Calculations on MnRu (Pmma) with r²SCAN yield a unit-cell volume (Z = 2) of 48.10 Å³. With r²SCAN, we obtain for BRuSr (P4/nmm) a unit-cell volume (Z = 2) of 143.2 Å³. With MACE-MPA-0+D3(BJ) (machine-learned potential), we obtain for GeHfO8SiZr (I-4) a unit-cell volume of 246.0 Å³ and a number of formula units Z of 2. With r2SCAN+rVV10, we obtain for Li2O13Si6 (Cc) a unit-cell volume (84 atoms) of 1134 Å³.